DFT results

| Crystal | Space group | Theory | Result |
|---|---|---|---|
| BaRhPdAl5 | No. 44 | DFT-r2SCAN | unscreened free-carrier plasma energy ħω_p 4.69 eV; smallest eigenvalue of the unscreened plasma frequency tensor 3.46 eV; lowest volume plasmon energy E_p 12.77 eV; negative of the ratio of the real to the imaginary part of the permittivity at 633 nm 0.47; total solar absorptance of an opaque surface 38 %; visible light transmittance of a 10 nm film 35 % |
| RhPt7 | Fm-3m | DFT-r2SCAN | unscreened free-carrier plasma energy ħω_p 7.51 eV; negative of the ratio of the real to the imaginary part of the permittivity at 633 nm 1.0; total solar absorptance of an opaque surface 20 %; visible light transmittance of a 10 nm film 16 %; mean interband ε″ (800–2500 nm) 55 |
| Mn2TiSb | Fm-3m | DFT-r2SCAN | unscreened free-carrier plasma energy ħω_p 2.86 eV; lowest volume plasmon energy E_p 17.93 eV; total solar absorptance of an opaque surface 47 %; visible light transmittance of a 10 nm film 20 %; mean interband ε″ (800–2500 nm) 27 |
| Y5Te | No. 123 | DFT-r2SCAN | unscreened free-carrier plasma energy ħω_p 1.85 eV; smallest eigenvalue of the unscreened plasma frequency tensor 1.67 eV; lowest volume plasmon energy E_p 13.32 eV; total solar absorptance of an opaque surface 48 %; visible light transmittance of a 10 nm film 32 %; spectral width of the indefinite-permittivity range 0.00 eV |
| La4ZnAl3 | R-3m | DFT-r2SCAN | unscreened free-carrier plasma energy ħω_p 2.80 eV; smallest eigenvalue of the unscreened plasma frequency tensor 2.67 eV; lowest volume plasmon energy E_p 11.93 eV; negative of the ratio of the real to the imaginary part of the permittivity at 633 nm 0.05; total solar absorptance of an opaque surface 40 %; visible light transmittance of a 10 nm film 17 % |
| Ba2GaSn3 | No. 25 | DFT-r2SCAN | unscreened free-carrier plasma energy ħω_p 3.90 eV; smallest eigenvalue of the unscreened plasma frequency tensor 2.44 eV; lowest volume plasmon energy E_p 10.43 eV; total solar absorptance of an opaque surface 50 %; visible light transmittance of a 10 nm film 33 %; spectral width of the indefinite-permittivity range 0.00 eV |
| SrMg2Au2Zn2 | R-3m | DFT-r2SCAN | unscreened free-carrier plasma energy ħω_p 5.97 eV; smallest eigenvalue of the unscreened plasma frequency tensor 4.00 eV; lowest volume plasmon energy E_p 8.89 eV; negative of the ratio of the real to the imaginary part of the permittivity at 633 nm 1.6; total solar absorptance of an opaque surface 28 %; visible light transmittance of a 10 nm film 48 % |
| Zr3CoAl3Sn2 | No. 189 | DFT-r2SCAN | unscreened free-carrier plasma energy ħω_p 2.63 eV; smallest eigenvalue of the unscreened plasma frequency tensor 2.52 eV; lowest volume plasmon energy E_p 16.08 eV; total solar absorptance of an opaque surface 48 %; visible light transmittance of a 10 nm film 23 %; spectral width of the indefinite-permittivity range 0.00 eV |